According to r2SCAN, orthorhombic Cu2PtSc6 (Immm) has an E_hull of 46 meV atom⁻¹, a cohesive energy of the solid of 4.62 eV per atom, an electronic density of states at the Fermi level N(EF) of 0.85 per eV per atom, a bare Sommerfeld coefficient of 18.09 mJ/(mol K²), a density of 5.55 g/cm3 and an E_form (SOC) of -0.439 eV per atom.
At the r2SCAN level, CuAuZn2 (I-4m2) shows an E_hull of 0.0 meV atom⁻¹, a cohesive energy of the solid of 2.74 eV per atom, an electronic density of states at the Fermi level N(EF) of 0.22 per eV per atom, a bare Sommerfeld coefficient of 2.04 mJ/(mol K²), a density of 11.53 g/cm3 and an E_form (SOC) of -0.185 eV per atom.